crystal, space group, method, cell volume V [Å³], number of formula units Z, volume per atom [Å³]
Zr2Si2SeS, P4mm, DFT (LDA), 102.0, 1, 16.99